DFT results

crystal, symmetry, method, density ρ [g/cc]
Ge3LaY, "Cmcm, #63", DFT (r2SCAN), 6.27